First-principles data

glassy SiCaBOxNy (Si:Ca:B = 51:39:10, O:N = 82:18)
functional: r2SCAN
remark: a learned potential made the glass
static dielectric constant: 8.677

ordered AlSb0.75As0.25 [No. 166], pressure: 6 GPa
functional: PBEsol
remark: without LO-TO splitting
highest Γ-point phonon frequency: 310 cm-1

CsMo6Se7 [No. 148]
functional: r2SCAN
second-order elastic constant C11: 36.8 GPa
second-order elastic constant C12: 25.4 GPa
second-order elastic constant C13: 25.7 GPa
second-order elastic constant C33: 109 GPa
second-order elastic constant C44: 20.1 GPa

Na14Mg2Te9 [No. 147], Ca incorporated on the Na sublattice (Ca_Na), 6g site at (0.02, 0.35, 0.09)
functional: r²SCAN+rVV10 with HSE06 band edges
donor level (+1/0) above Ev: 2.95 eV
donor level (+1/0) below Ec: 0.08 eV

Cs2CaCdBi2 [No. 115]
functional: r²SCAN+rVV10
electron eff. mass (ab plane): 0.10 m0
electron effective mass along c: 0.24 m0

Sr4FeMoO8 [No. 12]
functional: HSE06
largest sphere-integrated Fe moment magnitude: 3.99 Bohr magnetons
largest sphere-integrated Mo moment magnitude: 0.46 Bohr magnetons
largest sphere-integrated O moment magnitude: 0.12 Bohr magnetons

CuHg2GaTe4 [No. 121]
functional: r²SCAN+rVV10
B/G: 2.68
vl: 3.23 km/s
speed of sound (transverse waves): 1.61 km/s
average speed of sound: 1.81 km/s
Debye temperature θD: 172 K
κ_min: 0.37 W m⁻¹ K⁻¹

CsSb4O6Br [P6/mmm]
functional: r²SCAN+rVV10
number of 5p electrons per cesium atom in filled states: 6.0
band center ε_5p − E_VBM of occupied Cs states: -6.24 eV
number of 5s electrons per antimony atom in filled states: 1.5
band center ε_5s − E_VBM of occupied Sb states: -5.96 eV
number of 5p electrons per antimony atom in filled states: 1.6
band center ε_5p − E_VBM of occupied Sb states: -3.43 eV

FeCo2Ni5 [Pbam]
functional: r²SCAN with spin–orbit coupling
cobalt orbital moment m_orb for S ∥ a: 0.073 Bohr magnetons
local orbital moment on Co for spin quantisation along the c axis: 0.076 Bohr magnetons

BiGaAl2Se6 [No. 15]
functional: r²SCAN+rVV10 and r²SCAN
frequency ω of the strongest infrared-active mode: 411 cm-1
IIR of the strongest band: 949 km/mol
total infrared absorption intensity: 2914 km/mol
highest polar LO phonon frequency: 444 cm-1

ordered Rb1.5Na0.5AgBi [No. 6]
functional: r²SCAN shifted to the HSE06 gap with spin–orbit coupling
refractive index at 589 nm in a direction 26° from the a axis: 2.93
b-axis refractive index at 589 nm: 3.72
refractive index (589 nm, 39° from c): 4.25

molybdenum diarsenide [No. 12]
functional: TASK
near-Fermi-level density of states (DOS, window half-width ≈ 0.2 eV): 0.303 states/eV per atom

Y4IrSeS2 [No. 10]
functional: r2SCAN
⟨q_Bader⟩(Y): 1.77 e
⟨q_Bader⟩(Ir): -2.41 e
⟨q_Bader⟩(Se): -1.52 e
⟨q_Bader⟩(S): -1.58 e

PbUSn2S6 [R3]
functional: r²SCAN shifted to the HSE06 gap with spin–orbit coupling
calculated absorption onset relative to the band gap: 0.28 eV
absorption threshold for vertical transitions at α = 10 μm⁻¹: 1.45 eV
coefficient of direct absorption for 589 nm light: 30 per μm
ideal solar conversion efficiency of a 0.5 micron thick PV cell without phonon-assisted absorption: 24.7 %

MgFeIr(001) surface [No. 74]
functional: r2SCAN
work function: 3.9 eV

Zn2Sc2O5 [No. 160]
functional: r2SCAN
powder d_eff: 2.69 pm/V
maximum SHG coefficient d for parallel pump and harmonic polarizations: 3.88 pm/V
Miller's delta: 0.090 pm/V

KBrCl3 [P1]
functional: r²SCAN with spin–orbit coupling
spin splitting of the valence band: 13 meV
valence-band spin-splitting coefficient α: 0.10 eV Å
conduction-electron spin splitting: 12 meV
conduction-band spin-splitting coefficient α: 0.12 eV Å

K2Fe(CO3)2 [No. 12]
functional: r²SCAN+U shifted to the HSE06 gap
n(0): 1.67
ion-clamped dielectric constant: 2.79
RI at 589 nm: 1.69
optical birefringence (λ → ∞): 0.173
589 nm birefringence: 0.186
Abbe number: 47

Sc3Hf6Ir6PdPt2Bi3Sb6 [No. 44]
functional: Meep, on r²SCAN with the gap of HSE06
wire grid polarizer transmission (365 nm): 58 %

BaIn2Sb2 [No. 166]
functional: r²SCAN+rVV10
calculated bandgap energy: 0.0 eV

BiMn2SnO6 [No. 1]
functional: r²SCAN+U
hull distance: 84 meV per atom
density: 7.03 g cm⁻³
ΔEf with SOC: -1.736 eV per atom

Ga3Sn [No. 225]
functional: r2SCAN
reflectance at a wavelength of 450 nm: 93 %
reflectance at a wavelength of 550 nm: 92 %
reflectance at a wavelength of 633 nm: 92 %
reflectance at a wavelength of 650 nm: 91 %

YPu4O10 [No. 87]
functional: r²SCAN+U
nearest-neighbour bond length d(Pu–O): 2.30 Å
nearest-neighbour bond length d(Y–O): 2.36 Å

Hf6N(611) surface [No. 51]
functional: r2SCAN
work function: 3.5 eV